{"formula": "Sc2Ru2C3", "sg": "C2/m, no. 12", "xc": "r2SCAN", "reflectance (450 nm) [%]": 46, "reflectance (550 nm) [%]": 49, "reflectance (633 nm) [%]": 49, "reflectance (650 nm) [%]": 49}
{"formula": "C13H12N2O2", "sg": "P-1", "xc": "r2SCAN+rVV10", "distance to the next valence band [eV]": 0.01}
{"formula": "La2MgSb4", "sg": "P-4m2, no. 115", "xc": "r2SCAN+rVV10", "interband ε2 (0.5 eV)": 20, "interband ε2 (0.75 eV)": 13, "interband ε2 (1 eV)": 7.5, "interband ε2 (1.25 eV)": 6.6, "interband ε2 (1.5 eV)": 7.0, "interband ε2 (2 eV)": 9.7}
{"formula": "ordered Hg0.5Cd0.5S", "sg": "I-42d, no. 122", "xc": "r2SCAN+rVV10", "energy above hull [meV/atom]": 26, "cohesive energy [eV/atom]": 2.54, "density [g/cm³]": 6.19, "formation energy with spin-orbit coupling [eV/atom]": -0.493}
{"formula": "a-SiO2–Al2O3 (80.2 mol% SiO2, 19.8 mol% Al2O3)", "xc": "r2SCAN", "remark": "a learned potential made the glass", "static dielectric constant": 4.535}
{"formula": "a-ZnO–In2O3–Ga2O3–SiO2 (46.2 mol% ZnO, 20.3 mol% In2O3, 19.6 mol% Ga2O3, 14 mol% SiO2)", "xc": "r2SCAN+rVV10", "remark": "a learned potential made the glass", "density [g/cm³]": 5.614, "Young's modulus [GPa]": 100.720, "mean coordination of the cations": 4.708, "mean bond length [Å]": 1.992, "formation energy [eV/atom]": -1.930}
{"formula": "hexagonal Ti (0001) on top of hexagonal MgB2 (10-11)", "xc": "r2SCAN+rVV10", "work of separation [J/m²]": 3.91, "shortest distance across [Å]": 2.17, "contact potential [eV]": 1.09}
{"formula": "spinel CdSc2S4", "xc": "r2SCAN", "static permittivity": 14.8}
{"formula": "Zn3BeS4", "sg": "I-42m, no. 121", "xc": "r2SCAN", "strongest infrared line [cm-1]": 498, "strongest infrared line's intensity [km/mol]": 1084, "total infrared intensity [km/mol]": 2887, "highest polar longitudinal frequency [cm-1]": 551}
{"formula": "HfTiFe2Co2Al2", "sg": "P-4m2", "xc": "r2SCAN", "energy of formation [eV/atom]": -0.41}
{"formula": "TiNi5Si", "sg": "P4/mmm", "xc": "r2SCAN", "colour CIELAB (L*)": 85, "colour CIELAB (a*)": -2, "colour CIELAB (b*)": 2, "colour CIELAB (C*)": 3}
{"formula": "TaVMo", "sg": "Imma", "xc": "OFR2", "density of states within about 0.4 eV of the Fermi level [states/eV per atom]": 0.550}